* zinc-blende cadmium telluride (space group F4̄3m), Te vacancy defect paired with Na at the Cd position: r²SCAN metastable transition level above valence band (0/-1) 0.50 eV
* AgCuHgSiS₄ (space group I4̄): r²SCAN bulk modulus 72 GPa
* Sc₇RhCl₁₂ (space group R3̄): r²SCAN states at the Fermi level 0.18 per eV per atom
* Ca₂CoPdN (space group P4/mmm): r²SCAN field gradient Vzz (Ca) -4.30 ×10²¹ V/m², field gradient's asymmetry (Ca) 0.30, quadrupole coupling size (Ca) 4.24 MHz, highest NQR line (Ca) 0.901 MHz, field gradient Vzz (Co) -0.31 ×10²¹ V/m², field gradient's asymmetry (Co) 0.19
* BaBi₂PdO₅ (space group P4/mbm): r²SCAN onset of strong absorption (10 per μm) 1.911 eV, reflectance at 589 nm 30.95 %, refractive index at 589 nm 3.326, extinction coefficient at 589 nm 0.745, refractive index at 193 nm 1.633, extinction coefficient at 193 nm 1.633
* Ag₃Bi₃ZrSe₈ (space group R3̄m): r2SCAN+rVV10 energy above hull 25 meV/atom, cohesive energy 3.54 eV/atom, density 7.26 g/cm³, formation energy with spin-orbit coupling -0.503 eV/atom
* LaPt4Si12 (space group Im-3): r²SCAN mean Bader basin volume (La) 20.9 Å³, mean Bader basin volume (Pt) 23.6 Å³, mean Bader basin volume (Si) 14.9 Å³
* Ca₆Ag₂AuN (space group P2₁/c): r²SCAN mean Bader charge (Ca) 1.33 e, mean Bader charge (Ag) -1.95 e, mean Bader charge (Au) -1.93 e, mean Bader charge (N) -2.13 e
* α-Ga(100) on top of orthorhombic GeSe(100): r2SCAN+rVV10 shortest distance across 2.77 Å, interface dipole 0.11 eV
* HfAuCu₄ (space group F4̄3m): r2SCAN+SOC volume 13.6 Å³ per atom
* monoclinic wolframite-type copper tungstate (space group P2/c), O 1s XPS peak: HSE06 binding energy from the valence band top 526.95 eV
* Ti₅Sb (space group Cmmm): r²SCAN volume 17.8 Å³ per atom
* PaFe₃B (space group Pm3̄m): r²SCAN electrons per atom (filled shells, B 2p) 2.6, band centre from the Fermi level (filled shells, B 2p) -4.44 eV
* Ba2YInTe5 (space group Cmc21): r2SCAN+rVV10 and r2SCAN (remark: signs depend on the cell's orientation) piezoelectric stress coefficient (e15) 0.07 C/m², piezoelectric stress coefficient (e24) 0.07 C/m², piezoelectric stress coefficient (e31) 0.04 C/m², piezoelectric stress coefficient (e32) 0.29 C/m², piezoelectric stress coefficient (e33) 0.01 C/m²
* CdHg₂ZnTe₄ (space group P4̄m2): Stillinger-Weber (force field) shear modulus (Hill average) 16.76 GPa, Young's modulus (Hill average) 44.72 GPa, elastic constant C11 72.29 GPa, elastic constant C12 28.29 GPa, elastic constant C13 35.34 GPa, elastic constant C33 61.37 GPa
* Ni₆Cu₃Al (space group P2₁/m): r²SCAN plasma frequency 4.11 eV, rms Fermi velocity 3.02 ×10⁵ m/s, resistivity times mean free path 12.0 ×10⁻¹⁶ Ω m², lowest plasma frequency 3.74 eV, highest plasma frequency 4.35 eV, resistivity times mean free path along best axis 10.1 ×10⁻¹⁶ Ω m²
* δ-Ga (space group R-3m): r²SCAN plasma frequency 6.67 eV, rms Fermi velocity 9.50 ×10⁵ m/s, resistivity times mean free path 11.2 ×10⁻¹⁶ Ω m², lowest plasma frequency 6.61 eV, highest plasma frequency 6.79 eV, resistivity times mean free path along best axis 10.5 ×10⁻¹⁶ Ω m²
* Ti₄Mn₃Au (space group P4/mmm): r²SCAN magnetisation 0.16 T, spin polarisation at Fermi level -28 %
* TiTa5Mn4 (space group P4/mmm): r²SCAN shear modulus 111 GPa, Young's modulus 286 GPa, Poisson ratio 0.29, density 13.2 g/cm³, hydrostatic bulk modulus 224 GPa, universal anisotropy index 0.32
* nickel ditelluride (space group Cmcm): vdW-DF3-opt2 density of states within about 0.2 eV of the Fermi level 0.546 states/eV per atom
* Pnma GeSe(100) on I-42d CdSnAs2(110): r2SCAN+rVV10 with HSE06 band edges valence offset (film less substrate) 0.0144 eV, conduction offset (film less substrate) 1.15 eV
* Zn₂InPN₄ (space group Pmn2₁): r²SCAN largest Pockels coefficient 0.69 pm/V, largest n3r 8.95 pm/V, largest n3r over the permittivity along the field 0.79 pm/V
* Nb₂Rh₃Pd₃ (space group Pmmm): r²SCAN formation energy -0.47 eV per atom
* MgGa₂SiAs₄ (space group I4̄2m): r2SCAN+SOC undoped carriers of each sign (600 K) 3.4e+14 per cm³, undoped carriers of each sign (900 K) 3.3e+16 per cm³
* Na₂AlFeO₄ (space group P2/m): r²SCAN (remark: doubtful) hole mass (harmonic mean over directions) 1.885 m_e
* Na₂CaSiSe₄ (space group I4̄2m): HSE06 theoretical smallest direct gap 3.103 eV
* Ca₂Pt₄CuP₃ (space group P4̄m2): r²SCAN volume 17.1 Å³ per atom
* wurtzite zinc oxide (space group P6₃mc): r²SCAN (remark: doubtful) lattice thermal conductivity along the c axis at 300 K 53.81 W/(m K); vs experiment: thermal conductivity = 54 W/(m K) (single crystal, along c, 300 K)
* La₃BS₆ (space group Cmc2₁): r2SCAN shifted to the HSE06 gap refractive index at 589 nm (along a) 2.56, refractive index at 589 nm (along b) 2.50, refractive index at 589 nm (along c) 2.59
* NiN₂S₂ (space group C2/m), neutral N vacancy defect, periodic cell with 35 atoms: r2SCAN+rVV10 (remark: doubtful: the moment doesn't fit the electron count, so bands are partly filled on this k-mesh) theoretical widest gap near the Fermi level 0.309 eV, theoretical gap between filled and empty levels 0.000 eV
* Pd₄Ag₃Au (space group I4/mmm): r²SCAN absorption of a small sphere in water (400 to 700 nm) 21 μm²/μm³, absorption of a small sphere in water (700 to 1350 nm) 5.7 μm²/μm³
* Sc₂MoO₆ (space group P4₂/mnm): r2SCAN+U, without spin-orbit coupling, at 300 K density-of-states mass of the electrons 4.29 mₑ, density-of-states mass of the holes 2.18 mₑ